First-principles data

Compound & Space group & Theory & Harmonic heat capacity at 298 K by a learned potential [J/(mol K)] \\
\hline
SrCaPb2O6 & R3 & a learned potential, harmonic, at constant volume, without any electrons' part, on a structure that the potential relaxed and DFT didn't & 204 \\
half-Heusler LiMgAs & - & a learned potential, harmonic, at constant volume, without any electrons' part, on a structure that the potential relaxed and DFT didn't & 66.6 \\
Co2BeAl4 & Cmmm & a learned potential, harmonic, at constant volume, on a structure that the potential relaxed and DFT didn't & 148.4 \\
O4 Y2 & C2/m, no. 12 & a learned potential, harmonic, at constant volume, without any electrons' part, on a structure that the potential relaxed and DFT didn't & 115.8 \\
Ag1 La1 Mg1 Se3 & Pnma, no. 62 & PET-MAD, harmonic, at constant volume, on a structure that the potential relaxed and DFT didn't & 144.6 \\
Ca3NbO5 & P21/c & PET-MAD, harmonic, at constant volume, on a structure that the potential relaxed and DFT didn't & 181.8 \\
Ga1 O2 Y1 & R$\bar{3}$m, no. 166 & PET-MAD, harmonic, at constant volume, on a structure that the potential relaxed and DFT didn't & 82.4 \\
Au2 Hf1 Pt1 Sr1 & P2$_{1}$/m, no. 11 & PET-MAD, harmonic, at constant volume, on a structure that the potential relaxed and DFT didn't & 122.5 \\
Sb3 Sn1 Sr1 Y1 & P$\bar{3}$m1, no. 164 & PET-MAD, harmonic, at constant volume, on a structure that the potential relaxed and DFT didn't & 145.8 \\
In2 O5 Sn1 & P$\bar{1}$, no. 2 & PET-MAD, harmonic, at constant volume, on a structure that the potential relaxed and DFT didn't & 155.2 \\
Ba2 Lu2 O5 & Ima2, no. 46 & a learned potential, harmonic, at constant volume, without any electrons' part, on a structure that the potential relaxed and DFT didn't & 191.7 \\
Ag2 Ni1 Zr1 & Cmcm, no. 63 & PET-MAD, harmonic, at constant volume, on a structure that the potential relaxed and DFT didn't & 96.0 \\